Computed values

Q: What does r2SCAN meta-GGA give for smithsonite (ZnCO3) (space group R-3c)?
A: The mean Bader charge (Zn) is 1.46 e, the mean Bader charge (C) is 2.38 e and the mean Bader charge (O) is -1.28 e.

Task: estimate the r2SCAN meta-GGA result for orthorhombic ordered Hf0.25Ti0.75N (space group Cmmm).
Answer: formation energy -1.91 eV/atom

Task: estimate the r2SCAN meta-GGA result for monoclinic La2ScTiS6 (space group P2_1/c).
Answer: elastic constant (C46) 2.8 GPa

Task: estimate the r²SCAN+rVV10 result for monoclinic Ag3PdBr6Cl2 (space group C2/m).
Answer: interband ε2 (0.5 eV) 15, interband ε2 (0.75 eV) 12, interband ε2 (1 eV) 13, interband ε2 (1.25 eV) 11, interband ε2 (1.5 eV) 6.3 and interband ε2 (2 eV) 4.7

Task: estimate the r²SCAN+rVV10 result for face-centered cubic Pt(111) on top of rhombohedral KNdTe2(10-14).
Answer: shortest distance across 2.66 Å and interface dipole 2.03 eV

Task: estimate the r2SCAN meta-GGA result for LaYB12 (space group P4/mmm).
Answer: mean Bader charge (La) 1.75 e, mean Bader charge (Y) 1.94 e and mean Bader charge (B) -0.31 e

Q: What does r²SCAN with HSE06 band edges give for a HfSi contact to β-Ga2O3(001) (remark: this method failed its lab check)?
A: The electron barrier is 0.00 eV and the hole barrier is 4.19 eV.

Q: What does WC give for rhombohedral AgCu (space group R-3m)?
A: The resistivity times mean free path, ρλ (in the basal plane) is 7.653 10⁻¹⁶ Ω m² and the resistivity times mean free path, ρλ (along c) is 7.900 10⁻¹⁶ Ω m².

Task: estimate the r2SCAN meta-GGA result for the (301) tetragonal Ta5Re2Os8Al5 surface (space group I4/m).
Answer: surface energy 3.46 J/m2

Q: What does SevenNet-0 (machine-learned potential) give for cubic Co2FePb (space group Fm-3m)?
A: The formation energy is 0.32 eV/atom.

Task: estimate the r²SCAN+rVV10 result for hexagonal SrZn3Sb3 (space group P6_3/m).
Answer: states at the Fermi level 0.35 per eV per atom

Task: estimate the r²SCAN+rVV10 result for orthorhombic Y2FeS4 (space group Pnma).
Answer: formation energy -1.82 eV/atom